DFT results

At the r2SCAN level, Ba3CaSn2O6 [P-3m1] shows a B<sub>0</sub> of 67 GPa.
According to HSE06, Hf<sub>2</sub>TaS<sub>2</sub>Se<sub>4</sub> [P3m1] (remark: doubtful: it includes the strain energy of another functional's geometry) has an enthalpy of formation of -1.35 eV/atom.
According to r²SCAN+SOC, PdYAs [Pnma] (remark: The undoped crystal's own electrons and holes change the coefficient by 10 μV/K or more up to 10¹⁹ per cm³ at 300 K, up to 10²⁰ at 600 K and up to 10²⁰ at 900 K, and the second set's often at heavier doping and lower temperature too. Those values, of which some even have their sign reversed, hang on the gap, and on giving electrons and holes the same relaxation time. r2SCAN can close a real gap. HSE06 gives these bands a gap of 0.02 eV) has a relaxation-time-normalized electrical conductivity of the undoped crystal parallel to the a axis at room temperature of 0.83 ×10¹⁸ per Ω m s, a relaxation-time-normalized electrical conductivity of the undoped crystal parallel to the a axis at 600 K of 2.4 ×10¹⁸ per Ω m s, a relaxation-time-normalized electrical conductivity of the undoped crystal parallel to the a axis at 900 K of 4.3 ×10¹⁸ per Ω m s, a b-axis electrical conductivity per relaxation time σ/τ of the undoped material at room temperature of 5.7 ×10¹⁸ per Ω m s, a b-axis electrical conductivity per relaxation time σ/τ of the undoped material at 600 K of 15 ×10¹⁸ per Ω m s and a b-axis electrical conductivity per relaxation time σ/τ of the undoped material at 900 K of 23 ×10¹⁸ per Ω m s.
At the r2SCAN level, L12 AuAg<sub>3</sub> [Pm-3m] shows a lightness in the CIE L*a*b* color space of 96, a colour parameter a* of -1, a b* (CIELAB color) of 14 and a chroma C* of 14.
At the r²SCAN+rVV10 level, UAgKTe<sub>3</sub> [Cmcm] shows a conduction-band density-of-states effective mass of 3.0 m_e, an electron effective density of states (Nc) at room temperature of 1.3e+20 cm⁻³, a CB1–CB2 separation within the CBM spin channel of 0.13 eV, a hole effective mass m<sub>h</sub>* of 3.3 m_e, a m<sub>h</sub>* (DOS) of 6.7 m_e and an effective density of states at the valence band edge at room temperature of 4.4e+20 cm⁻³.
According to r²SCAN+rVV10, amorphous Se<sub>0.53</sub>As<sub>0.47</sub> (remark: a learned potential made the glass) has a density d of 4.41 g/cm³.
According to GFN1-xTB (tight binding), PbGe9Si2 [P3m1] has a volume per atom of 25.1 Å³/atom.
At the HSE06 level, ordered Ga<sub>0.5</sub>Al<sub>0.5</sub>Sb [P-4m2] shows a calculated minimum direct energy gap of 1.26 eV.